Computed values

gallium(III) nitride, Si-on-Ga substitution adjacent to the F interstitial | DFT-HSE06 (remark: Si_Ga–F_i(+2) can rearrange into a lower defect) | metastable E(+/2+) - E_VBM 0.37 eV | metastable E_CBM - E(+/2+) 2.83 eV